{"compound": "Cu₃VO₄", "space_group": "I4̄2m, tetragonal", "method": "r2SCAN+U", "computed Kane energy EP of the lowest direct interband transition [eV]": 0.04, "computed offset of the absorption edge above Eg [eV]": 0.54, "birefringence at 589 nm": 0.106, "optical constant n at 589 nm": 3.54}